According to EAM (force field), WPd2 [Immm] has a cell volume V of 96.53 Å³ and a number of atoms in the cell of 6.